Formula  Symmetry  System  Functional  Remark  Result  lab value
Ca3La2Ag9  C222  -  r2SCAN  -  partial DOS of Ca 3d states at E$_{F}$ per eV and Ca atom 0.53; partial DOS of La 5d states at E$_{F}$ per eV and La atom 1.20; partial DOS of La 4f states at E$_{F}$ per eV and La atom 0.16; partial DOS of Ag 4d states at E$_{F}$ per eV and Ag atom 0.032  -
AgCuCdSiS$_{4}$(001) surface  #82  terminated by Ag (out of AgCu), with 2 S beneath and, on the other side, terminated by Cu (out of AgCu), with 2 S beneath  r2SCAN  -  average surface energy 0.35 J/m^2; average tensile surface stress (τ$_{11}$ + τ$_{22}$)/2 0.1 N/m  -
Ca3Al2N4  C2/c  interstitial H, in the growth that favours it most  r²SCAN with HSE06 band edges  further charges may be stable  formation energy in the +1 charge state with the Fermi level at the valence band maximum -0.81 eV; formation energy in the -1 charge state with the Fermi level at the valence band maximum 3.64 eV  -
Pd6SnBi  P4/mmm  -  r2SCAN  -  compression modulus 151 GPa  -
Ba-Mg-Ag-Bi compound Ba$_{2}$MgAg$_{3}$Bi$_{4}$  #115  -  r²SCAN+rVV10  -  DOS at the Fermi level 0.11 per eV per atom  -
Rh-Au-Ga compound Rh$_{2}$AuGa  #123  -  r2SCAN  -  interband ε$_{2}$ averaged over 800–2500 nm 29  -
La-Pd-Al compound La$_{2}$Pd$_{3}$Al$_{5}$  #72  (110) facet, PdAl-terminated, with 2 Al beneath  r2SCAN  -  WF 4.07 eV  -
gamma-CuI  #216  -  MS2  -  orientation-averaged shear modulus G 16.2 GPa; aggregate Young's modulus 43.4 GPa; aggregate Poisson's ratio 0.336; stiffness matrix element C11 56.7 GPa; stiffness matrix element C12 37.9 GPa; stiffness matrix element C13 37.9 GPa  C11 = 45.1 GPa (sphalerite), C12 = 30.7 GPa (sphalerite)
ZnInGaTe$_{2}$Se$_{2}$  #1  -  HSE06 + spin-orbit coupling  -  intrinsic Seebeck coefficient at 900 K -617 μV K⁻¹  -
Ag$_{2}$HgGeTe$_{2}$Se$_{2}$  #5  -  HSE06 + spin-orbit coupling  -  thermoelectric power of the undoped crystal along its lowest-resistivity direction at 300 K -292 μV K⁻¹; thermoelectric power of the undoped crystal along its lowest-resistivity direction at 600 K -200 μV K⁻¹; thermoelectric power of the undoped crystal along its lowest-resistivity direction at 900 K -146 μV K⁻¹; intrinsic thermopower along the second most conductive direction at 300 K -501 μV K⁻¹; intrinsic thermopower along the second most conductive direction at 600 K -264 μV K⁻¹; intrinsic thermopower along the second most conductive direction at 900 K -181 μV K⁻¹  -
Mg-Pd-Sn compound MgPd$_{2}$Sn$_{2}$  #164  -  r2SCAN  -  magnetization M 0.00 μ_B/atom  -
Y$_{5}$AgSe$_{8}$ (yttrium silver selenide)  #216  -  r²SCAN+rVV10  without LO-TO splitting  maximum zone-center phonon frequency (no LO-TO splitting) 234 cm^-1  -
Rb3BaMg2H9  P-3m1  -  r2SCAN  -  energy offset between the first and second valence bands 0.40 eV  -
CsAsF6  R-3  -  HSE06  -  calculated E$_{g}$ 8.41 eV  -
VS$_{2}$ (vanadium sulfide)  #136  strained +1.12% in shear between [001] and [110]  r2SCAN  -  near-Fermi-level density of states (DOS, window half-width ≈ 0.2 eV) 0.827 states/eV per atom; strain energy E$_{s}$ 0.488 meV atom⁻¹; shearing stress 0.824 GPa  -
La3RhAg  P-1  -  r2SCAN  -  ⟨V$_{Bader}$⟩(La) 27.7 Å3; ⟨V$_{Bader}$⟩(Rh) 28.9 Å3; ⟨V$_{Bader}$⟩(Ag) 34.4 Å3  -
Mn-Rh-Pt compound Mn$_{2}$Rh$_{3}$Pt$_{3}$  #47  -  r2SCAN  -  heat of formation -0.40 eV/atom  -
CuAl2SiTe6  P21  -  r²SCAN+rVV10  -  magnetization M 0.00 μ_B/atom  -
Na3LiSe2  P-4m2  -  r²SCAN + spin-orbit coupling  -  VB split-off energy 0.34 eV; spin-orbit-induced spin splitting in the valence band 0.00 meV; spin-orbit-induced spin splitting in the conduction band 0.00 meV  -
Ag2GeP2  I-42d  -  r2SCAN  -  shear modulus μ 36.6 GPa; Young's modulus 96.0 GPa; Poisson's ratio (μ) 0.31; theoretical density 6.05 g/cc; B 85.3 GPa; universal anisotropy index A^U 0.35  -
SrCaAl  Pnma  -  r2SCAN  -  heat of formation -0.15 eV/atom  -
K$_{2}$HgPaI$_{6}$ (potassium mercury protactinium iodide)  #146  -  r²SCAN+rVV10  -  heat of formation -1.19 eV/atom  -
GeO  #44  -  r²SCAN+rVV10 and r²SCAN  -  wavenumber of the most intense infrared band 368 cm^-1; intensity of the strongest IR band 554 km/mol; total infrared intensity 1256 km/mol; highest longitudinal-optic (LO) polar mode frequency 697 cm^-1  -
HfZr$_{2}$O$_{6}$ (hafnium zirconium oxide)  #8  -  MACE-MPA-0 (machine-learned potential)  -  Voigt–Reuss–Hill shear modulus 58.29 GPa; E$_{Hill}$ 153.6 GPa; Poisson's ratio (Voigt–Reuss–Hill average) 0.317; v$_{L}$ (polycrystal) 6.047 km/s; transverse elastic wave velocity in the polycrystal 3.128 km/s; Debye temperature from elastic constants 431.0 K  -
Ba$_{3}$Ti$_{2}$O$_{7}$ (barium titanium oxide)  #42  interstitial O  r²SCAN with HSE06 band edges  -  unpaired-electron count n$_{unp}$ at a net charge of +1 1; unpaired-electron count n$_{unp}$ at a net charge of 0 0.00; unpaired-electron count n$_{unp}$ at a net charge of -2 0.00  -
ordered In$_{0.6}$Ga$_{0.4}$P$_{0.4}$As$_{0.6}$  #5  -  r²SCAN+D3(BJ)+SOC  -  heat of formation -0.40 eV/atom  -
amorphous Si63Ge25Zr12 oxide  -  -  r²SCAN+rVV10  a learned potential made the glass; the cells have voids  harmonic lattice specific heat C$_{V}$ at 500 K 0.770 J/g·K; harmonic lattice specific heat C$_{V}$ at 600 K 0.814 J/g·K  -
W-Ir-Al compound WIr$_{5}$Al$_{4}$  #123  (110) facet, 6.2 Å slab  HSE06  -  calculated E$_{g}$ 0.00 eV  -
RhPdP (rhodium palladium phosphide)  #62  -  r2SCAN  -  volume 13.8 Å³/atom  -
P-4m2 InGaAs$_{2}$(100) [zincblende (110)] on top of I-42d CuGaTe$_{2}$(110)  -  -  r²SCAN+rVV10 with dielectric-dependent hybrid r²SCAN band edges  not checked against measurements  valence band step from CuGaTe$_{2}$ to InGaAs$_{2}$ -0.26 eV; conduction band step from CuGaTe$_{2}$ to InGaAs$_{2}$ -0.81 eV  -
NaCrF4  P21/c  -  r²SCAN+U  -  Néel temperature T$_{N}$ 6.5 K; mean-field transition temperature T$_{MF}$ 13 K; paramagnetic Curie–Weiss temperature -11 K; energy width of the spin-wave spectrum 2.3 meV; max. magnon speed 0.90 km/s; lowest magnon velocity 0.10 km/s  -
CaFe2I8  C2/m  -  HSE06  -  calculated E$_{g}$ 2.12 eV  -